BiP5 (space group P2_1/m)
functional: HSE06 + spin-orbit coupling
intrinsic S at T = 300 K along the principal axis with the smallest σ: -6 uV/K
intrinsic S at T = 600 K along the principal axis with the smallest σ: -41 uV/K
intrinsic S at T = 900 K along the principal axis with the smallest σ: -62 uV/K

Hg2MgSe3 (space group Imm2)
functional: HSE06 + spin-orbit coupling
undoped a-axis Seebeck coefficient at 600 K: -480 uV/K
undoped a-axis Seebeck coefficient at 900 K: -315 uV/K
undoped b-axis Seebeck coefficient at 600 K: -653 uV/K
undoped b-axis Seebeck coefficient at 900 K: -427 uV/K
undoped c-axis Seebeck coefficient at 600 K: -594 uV/K
undoped c-axis Seebeck coefficient at 900 K: -389 uV/K

Ca2MgBiSb (space group Cmc21)
functional: r2SCAN + spin-orbit coupling
remark: The undoped crystal's own electrons and holes change the coefficient by 10 μV/K or more up to 10¹⁹ per cm³ at 600 K and up to 10¹⁹ at 900 K, and the second set's often at heavier doping and lower temperature too. Those values hang on the gap, and on giving electrons and holes the same relaxation time. r2SCAN usually makes a gap too narrow. HSE06 gives these bands a gap of 0.35 eV
undoped Seebeck coefficient at 300 K: 64 uV/K
undoped Seebeck coefficient at 600 K: 1 uV/K
undoped Seebeck coefficient at 900 K: -16 uV/K

KP3Zn4 (space group R-3m)
functional: HSE06 + spin-orbit coupling
undoped Seebeck coefficient at 600 K: -363 uV/K
undoped Seebeck coefficient at 900 K: -275 uV/K

D024 Pt3Ti
functional: r2SCAN + spin-orbit coupling
remark: The undoped crystal's own electrons and holes change the coefficient by 10 μV/K or more up to 10²¹ per cm³ at 300 K, up to 10²¹ at 600 K and up to 10²¹ at 900 K, and the second set's often at heavier doping and lower temperature too. Those values, of which some even have their sign reversed, hang on the overlap, and on giving electrons and holes the same relaxation time. HSE06 gives these bands no gap
undoped a-axis Seebeck coefficient at 300 K: 32 uV/K
undoped a-axis Seebeck coefficient at 600 K: 57 uV/K
undoped a-axis Seebeck coefficient at 900 K: 63 uV/K
undoped c-axis Seebeck coefficient at 300 K: -46 uV/K
undoped c-axis Seebeck coefficient at 600 K: -19 uV/K
undoped c-axis Seebeck coefficient at 900 K: 10 uV/K

α-N2SZr2
functional: r2SCAN + spin-orbit coupling
remark: The undoped crystal's own electrons and holes change the coefficient by 10 μV/K or more up to 10¹⁸ per cm³ at 900 K, and the second set's often at heavier doping and lower temperature too. Those values hang on the gap, and on giving electrons and holes the same relaxation time. r2SCAN usually makes a gap too narrow. HSE06 gives these bands a gap of 1.42 eV
undoped Seebeck coefficient at 600 K: -125 uV/K
undoped Seebeck coefficient at 900 K: -119 uV/K

bismuth triiodide (space group P-31m)
functional: HSE06 + spin-orbit coupling
undoped a-axis Seebeck coefficient at 900 K: -616 uV/K
undoped c-axis Seebeck coefficient at 900 K: -385 uV/K

Ir5Sb5Ta4 (space group I-4)
functional: HSE06 + spin-orbit coupling
undoped a-axis Seebeck coefficient at 900 K: -326 uV/K
undoped c-axis Seebeck coefficient at 900 K: -296 uV/K

AgAsGa2Se2 (space group I-4m2)
functional: HSE06 + spin-orbit coupling
undoped a-axis Seebeck coefficient at 600 K: -526 uV/K
undoped a-axis Seebeck coefficient at 900 K: -350 uV/K
undoped c-axis Seebeck coefficient at 600 K: -512 uV/K
undoped c-axis Seebeck coefficient at 900 K: -370 uV/K

Se2Sr (space group I4/mcm)
functional: r2SCAN + spin-orbit coupling
remark: The undoped crystal's own electrons and holes change the coefficient by 10 μV/K or more up to 10¹⁸ per cm³ at 900 K, and the second set's often at heavier doping and lower temperature too. Those values hang on the gap, and on giving electrons and holes the same relaxation time. r2SCAN usually makes a gap too narrow. HSE06 gives these bands a gap of 1.47 eV
undoped Seebeck coefficient at 600 K: -74 uV/K
undoped Seebeck coefficient at 900 K: -64 uV/K

Al8C3N4 (space group R-3m)
functional: HSE06 + spin-orbit coupling
undoped Seebeck coefficient at 300 K: -4 uV/K
undoped Seebeck coefficient at 600 K: -10 uV/K
undoped Seebeck coefficient at 900 K: -16 uV/K

CZTSe (space group I-42m)
functional: r2SCAN + spin-orbit coupling
remark: The undoped crystal's own electrons and holes change the coefficient by 10 μV/K or more up to 10¹⁹ per cm³ at 300 K, up to 10²⁰ at 600 K and up to 10²⁰ at 900 K, and the second set's often at heavier doping and lower temperature too. Those values, of which some even have their sign reversed, hang on the gap, and on giving electrons and holes the same relaxation time. r2SCAN usually makes a gap too narrow. HSE06 gives these bands a gap of 0.57 eV
undoped a-axis Seebeck coefficient at 300 K: -61 uV/K
undoped a-axis Seebeck coefficient at 600 K: -72 uV/K
undoped a-axis Seebeck coefficient at 900 K: -68 uV/K
undoped c-axis Seebeck coefficient at 300 K: -69 uV/K
undoped c-axis Seebeck coefficient at 600 K: -61 uV/K
undoped c-axis Seebeck coefficient at 900 K: -32 uV/K